Calculated properties

Task: estimate the DFT (LDA) result for TiNH in F-43m (+4.5% shear strain between [001] and [110]) (remark: without LO-TO splitting).
Answer: highest zone-center phonon frequency 1248 cm⁻¹